Formula & Theory & Interfacial work of separation [J/m²] & Work of adhesion W$_{ad}$ (at most 2γ_metal) [J/m²] & Angle of contact [°] & Equilibrium interface separation d$_{eq}$ [Å] \\
\hline
Fe (110) in contact with Ta-terminated tungsten carbide-structured TaN (10$\bar{1}$2) & r²SCAN+rVV10 & 3.88 & 3.88 & 68.6 & 1.41 \\